Simulation summary

Within GGA-PBEsol, SrMgAg₂Au₃ (C2) is found to have a unit cell volume (Z = 2) of 276.1 Å³.
SrLaCrRuO₆ (P2) was studied in r²SCAN, where its unit-cell volume (20 atoms) equals 238.4 Å³.
Within r²SCAN, HfIn (P2₁/m) is found to have a unit cell volume (Z = 2) of 86.47 Å³ and a volume per atom of 21.62 Å³.
MgTa2Se6 (Imm2) was studied in GGA-PBEsol, where its conventional cell volume equals 437.3 Å³ and its number of atoms in the cell equals 18.
In₃AlN₂P₂ (Cm) was studied in PET-MAD-S 1.6 (machine-learned potential), where its cell volume V equals 299.4 Å³ and its number of formula units Z equals 2.
Pt (Fm-3m) was studied in vdW-DF-cx, where its unit cell volume (4 atoms) equals 60.56 Å³ and its volume per atom equals 15.14 Å³.
MgTiHg6 (P-6m2) was studied in GGA-PBE, where its cell volume V (Z = 1) equals 173.6 Å³.
Zn3CdSe4 (P-43m) was studied in DFT-LDA, where its cell volume V equals 182.2 Å³ and its number of atoms in the cell equals 8.
ThCr2Si2-type BaPd₂As₂ (I4/mmm) was studied in r2SCAN+D3, where its cell volume equals 208.1 Å³ and its number of atoms in the cell equals 10.
In₅Ga₃Se₈ (P3m1) was studied in rev-vdW-DF2, where its conventional cell volume equals 447.1 Å³ and its number of formula units Z equals 1.
CsNbO₂F₂ (P31m) was studied in r2SCAN+rVV10, where its unit cell volume (Z = 3) equals 318.4 Å³.
Within r²SCAN, Mn₃FePt₄ (P4/mmm) (remark: not the ground state) is found to have a cell volume V (8 atoms) of 117.9 Å³.
Within PET-MAD-S 1.6 (machine-learned potential), indium(III) fluoride (InF₃) (R3̄c) is found to have a cell volume (hexagonal axes) of 347.3 Å³, a number of atoms in the cell of 24 and a volume per atom of 14.47 Å³.
Ni₅Ag (P4/mmm) was studied in PET-OMat-S (machine-learned potential), where its cell volume equals 71.50 Å³, its number of formula units Z equals 1 and its volume per atom equals 11.92 Å³.
Within r²SCAN, Al(N3)3 (I-4) is found to have a volume of the conventional unit cell of 856.8 Å³ and a number of formula units Z of 4.
Within r²SCAN, wurtzite-derived Mg₂SbN₃ is found to have a unit cell volume of 323.5 Å³, a number of formula units Z of 4 and a volume per atom of 13.48 Å³.
Within r2SCAN+rVV10, Sr₂C₆(CO₃)F₂ (Amm2) is found to have a cell volume V (28 atoms) of 358.1 Å³ and a volume per atom of 12.79 Å³.
SrPbO₂ (P4/mmm) was studied in SevenNet-0 (machine-learned potential), where its unit cell volume (4 atoms) equals 72.15 Å³ and its volume per atom equals 18.04 Å³.
Tl₃PbNbO₅ (Cm) was studied in r2SCAN+rVV10, where its conventional cell volume (20 atoms) equals 348.4 Å³.
PbSiO₄ (Pmn2₁) was studied in DFT-LDA, where its unit cell volume equals 125.7 Å³ and its number of atoms in the cell equals 12.
Within rVV10, Na₂CdSTe (P3m1) is found to have a volume of the unit cell (Z = 1) of 133.7 Å³.
Within PET-OMAD-S (machine-learned potential), HfSiO4 (Cmmm) is found to have a conventional cell volume of 121.2 Å³ and a number of atoms in the cell of 12.
Within optPBE-vdW, In₂SnP (P6₃/mmc) is found to have a unit cell volume of 208.3 Å³ and a number of atoms in the cell of 8.
Within r2SCAN+rVV10, Cd₃SbI₃ (Pm) is found to have a cell volume V of 278.5 Å³, a number of atoms in the cell of 7 and a volume per atom of 39.79 Å³.